Within r²SCAN, AcRh₃Sn₂ in P6/mmm is found to have a principal EFG component V_zz at the Ac site of 22.4 ×10²¹ V/m², an asymmetry parameter of the electric field gradient at Ac of 0.00, a principal EFG component V_zz at the Rh site of 2.22 ×10²¹ V/m², an asymmetry parameter of the electric field gradient at Rh of 0.01, a principal EFG component V_zz at the Sn site of -14.5 ×10²¹ V/m² and an asymmetry parameter of the electric field gradient at Sn of 0.00. Cu₂MnSbS₄ in Fmm2 (↑↑ spin arrangement) was studied in WC, where its average DOS within approximately ±0.4 eV of the Fermi level equals 0.331 states/eV per atom, its spin polarization P close to the Fermi level equals 55.58 % and its largest local magnetic moment (spin contribution) equals 3.459 μB.